First-principles data

With DFT (r2SCAN), we obtain for Cs2Cu2TiSe4 [P42/mcm] a volume of the unit cell of 497.3 Å³, a number of atoms in the cell of 18 and a volume per atom of 27.63 Å³.

Calculations on Cs4KAu5 [P3m1] with DFT-PBE yield a unit cell volume of 523.6 Å³, a number of formula units Z of 1 and a volume per atom of 52.36 Å³.

Calculations on Ge2O6TiZr [P4mm] with DFT (r2SCAN) yield a unit cell volume of 131.3 Å³ and a number of atoms in the cell of 10.

With r²SCAN+rVV10, we obtain for K2Mg(CO3)2 (potassium magnesium carbonate) [P-3m1] a volume of the conventional unit cell of 140.6 Å³ and a number of atoms in the cell of 11.

With DFT (LDA), we obtain for Cs2INO8 [I-4m2] a volume of the conventional unit cell (24 atoms) of 433.1 Å³.

With hybrid DFT (HSE06), we obtain for Zn2PN3 [Cmc21] a volume of the conventional unit cell of 251.5 Å³, a number of formula units Z of 4 and a volume per atom of 10.48 Å³.

Calculations on BeCd3S2Se2 [R3m] with DFT (r2SCAN) yield a unit-cell volume (hexagonal axes) of 470.7 Å³, a number of formula units Z of 3 and a volume per atom of 19.61 Å³.

Calculations on Ag3Cu2 [C2/m] with DFT-PBEsol yield a cell volume of 146.3 Å³, a number of formula units Z of 2 and a volume per atom of 14.63 Å³.

With BEEF-vdW, we obtain for HfLi2P2 [P-3m1] a cell volume (Z = 1) of 83.19 Å³.

Calculations on AuInO4Zn2 [R-3m] with DFT (r2SCAN) yield a unit cell volume (hexagonal axes, Z = 6) of 635.0 Å³ and a volume per atom of 13.23 Å³.

Calculations on LaMgP2Pd2 [P-3m1] with DFT (r2SCAN) yield a unit cell volume (Z = 1) of 110.6 Å³.

With r²SCAN+rVV10, we obtain for C18H18SiSn [P-1] a unit cell volume of 812.4 Å³ and a number of atoms in the cell of 76.